{"compound": "BiAs2S4", "space_group": "P1", "system": "electrons", "method": "HSE06 + SOC", "maximum power factor divided by relaxation time at 300 K [×10¹⁰ W/(m K² s)]": 6.6, "maximum power factor divided by relaxation time at 600 K [×10¹⁰ W/(m K² s)]": 14, "maximum power factor divided by relaxation time at 900 K [×10¹⁰ W/(m K² s)]": 17}
{"compound": "orthorhombic Y4PdSe3", "space_group": "Cmmm, No. 65", "method": "r2SCAN", "bare intraband plasma frequency ħω_p [eV]": 2.88, "smallest principal value of unscreened ħω_p [eV]": 2.54, "lowest plasmon energy [eV]": 12.53, "solar absorptance αs (opaque) [%]": 55, "visible light transmittance of a 10 nm film [%]": 52, "width of the hyperbolic region [eV]": 0.00}
{"compound": "orthorhombic AlOF", "space_group": "Cmmm, No. 65", "method": "r2SCAN", "bulk modulus K [GPa]": 165}
{"compound": "monoclinic TiRh2Al5", "space_group": "P2/m, No. 10", "method": "PBEsol", "remark": "without LO-TO splitting", "highest optical phonon frequency at Γ [cm-1]": 409}
{"compound": "rhombohedral Li8PbO6", "space_group": "R-3, No. 148", "system": "chromium at the lithium position, Wyck. 18f, x/a = 0.02, y/b = 0.37, z/c = 0.88", "method": "r2SCAN with HSE06 band edges", "remark": "further charges may be stable", "E_ZPL (hole capture, initial charge +2) [eV]": 2.45, "Franck–Condon relaxation energy on hole trapping by the +2 charge state [eV]": 1.09, "mean phonon energy of the q → q + 1 hole-capture transition with q = +2 [meV]": 64, "Huang–Rhys factor S (lower bound, hole capture, q = +2)": 17.0, "classical barrier for nonradiative hole capture in charge state +2 [eV]": 0.42, "vertical emission energy for radiative hole capture by the +2 state [eV]": 1.36}
{"compound": "trigonal NaLiHgF6", "space_group": "P312, No. 149", "method": "PET-MAD-S 1.6 (machine-learned potential)", "average volume per atom [Å3/atom]": 13.3}
{"compound": "rhombohedral CuFe2Rh3S8", "space_group": "R3m, No. 160", "method": "r2SCAN", "3d orbital population per Cu atom (occupied states)": 9.6, "VBM-referenced center of mass of the occupied Cu 3d partial DOS [eV]": -2.50, "3d orbital population per Fe atom (occupied states)": 6.2, "VBM-referenced center of mass of the occupied Fe 3d partial DOS [eV]": -3.94, "4d orbital population per Rh atom (occupied states)": 7.8, "VBM-referenced center of mass of the occupied Rh 4d partial DOS [eV]": -2.95}
{"compound": "orthorhombic La2PdAs(001) surface", "space_group": "Cmcm, No. 63", "system": "8.7 Å thick film", "method": "r2SCAN", "surface energy σ [J m-2]": 1.12}